Computed values

With r²SCAN, we obtain for orthorhombic Ca3PtCu (Pmmn) a Ca 3d PDOS at E_F (states/eV/Ca atom) of 0.39, a Pt 5d PDOS at E_F (states/eV/Pt atom) of 0.12 and a Cu 3d PDOS at E_F (states/eV/Cu atom) of 0.052.